MnTa₂Te₆ (space group C2/m) by r2SCAN+rVV10 -> states at the Fermi level 0.41 per eV per atom
4H-carborundum, boron substitutional on silicon complexed with a germanium substitutional on silicon by HSE (remark: at or just beyond a band edge in HSE06) -> transition level above valence band (+1/0) -0.07 eV, transition level below conduction band (+1/0) 3.21 eV
As₂Ba₃Na₃Sb (space group P6̄2m) by r2SCAN+rVV10 -> mean Bader basin volume (Na) 10.7 Å³, mean Bader basin volume (Ba) 30.9 Å³, mean Bader basin volume (Sb) 61.5 Å³, mean Bader basin volume (As) 47.6 Å³
Ti2AuAl2 (space group P4/mbm) by r²SCAN -> interband ε2 (3 eV) 13, interband ε2 (5 eV) 11
Co₆MoV (space group P4/mmm) by r²SCAN -> mean field temperature 423 K, Curie Weiss temperature -517 K, magnon bandwidth 719 meV
Al₂FeTi₂ (space group I4₁/amd) by r²SCAN -> mean spins within spheres (Fe) 0.57 μB
CuZn3InS5 (space group P1), (02-1) surface, ending in CuZn3InS5 over S and, on the other side, ending in CuZn3InS4 over S by r²SCAN -> mean surface energy 0.49 J/m², filled surface states above valence top 0.21 eV, mean tensile surface stress averaged over directions 0.1 N/m
NaO₆Si₂V pyroxene by GGA-PBE -> energy of formation -2.51 eV/atom
La2PtC (space group Cmcm) by r²SCAN -> density 8.73 g/cm³, energy above competing phases 177 meV/atom, cohesive energy 5.90 eV/atom, states at Fermi level 0.19 per eV per atom
Mg₂STe (space group P3m1), fluorine substitutional on sulfur by r2SCAN+rVV10 with HSE06 band edges -> transition level above valence band (+1/0) 1.98 eV, transition level below conduction band (+1/0) 0.42 eV, transition level above valence band (0/-1) 2.05 eV, transition level below conduction band (0/-1) 0.35 eV
BaSnBi (space group Immm) by r2SCAN+rVV10 -> electrons per atom (filled shells, Ba 5p) 6.0, band centre from the Fermi level (filled shells, Ba 5p) -14.28 eV, electrons per atom (filled shells, Sn 5s) 1.6, band centre from the Fermi level (filled shells, Sn 5s) -7.01 eV, electrons per atom (filled shells, Sn 5p) 3.0, band centre from the Fermi level (filled shells, Sn 5p) -2.35 eV
Al₈MgNi₄ (space group I4/mmm) by r²SCAN -> wavelength (dip in reflectance) 610 nm, reflectance (dip in reflectance) 51 %
O₉PrTa₃ (space group P2₁/m) by r²SCAN -> bulk modulus 145 GPa
B₄Ir₅Sr₂ (space group Fmmm) by r²SCAN -> elastic constant (C44) 100 GPa, elastic constant (C55) 101 GPa, elastic constant (C66) 94.9 GPa
AgGaMn₂Te₄ (space group I4̄2m) by HSE (remark: not the ground state) -> net moment 1.25 μB/atom
NaAlGe (space group P4/nmm) by HSE -> computed band gap 0.00 eV
Se₄Te (space group Cc), n-type conduction by r2SCAN + spin-orbit coupling (remark: The undoped crystal's own electrons and holes change the coefficient by 10 μV/K or more up to 10¹⁸ per cm³ at 600 K and up to 10¹⁹ at 900 K, and the second set's often at heavier doping and lower temperature too. Those values, of which some even have their sign reversed, hang on the gap, and on giving electrons and holes the same relaxation time. r2SCAN usually makes a gap too narrow. HSE06 gives these bands a gap of 1.09 eV) -> highest power factor over relaxation time (300 K) 10 ×10¹⁰ W/(m K² s), highest power factor over relaxation time (600 K) 19 ×10¹⁰ W/(m K² s)
RuZnGa2 (space group P4/mmm) by PET-OMAD-S (machine-learned potential) (remark: doubtful: it relaxed to a cell whose proportions differ from the given one's by over 8%) -> energy of formation -0.13 eV/atom
MgSiP₂ (magnesium silicon diphosphide) (space group Pna2₁), phosphorus self-interstitial by r2SCAN with HSE06 band edges (remark: further charges may be stable) -> transition level above valence band (+3/+2) 0.41 eV, transition level below conduction band (+3/+2) 2.14 eV, transition level above valence band (+2/+1) 0.49 eV, transition level below conduction band (+2/+1) 2.05 eV, transition level above valence band (+1/0) 1.02 eV, transition level below conduction band (+1/0) 1.52 eV
AuScO2 (space group R-3m) by r²SCAN -> quadrupole coupling size (O) 4.69 MHz, highest NQR line (O) 1.41 MHz
AgGaSiS4 (space group I-4) by r²SCAN -> elastic constant (C11) 65.6 GPa, elastic constant (C12) 23.5 GPa, elastic constant (C13) 39.4 GPa, elastic constant (C33) 61.4 GPa, elastic constant (C44) 27.7 GPa, elastic constant (C66) 22.9 GPa
Cd₂STe (space group I4̄2d) by r2SCAN+rVV10 -> energy of formation -0.63 eV/atom
AlAuTe₂ (space group Ibam), promethium substitutional on gold, in the growth limit that most favours this defect by r2SCAN+rVV10 with HSE06 band edges (remark: further charges may be stable) -> formation energy with Fermi level in mid gap 2.22 eV
Al₆FeZn₂ (space group P6̄2m), neutral zinc monovacancy, 27 atoms/cell by PBEsol+DMFT -> largest lasting moment of a d shell in the paramagnet 0.248 μB, largest instantaneous moment of a d shell 1.629 μB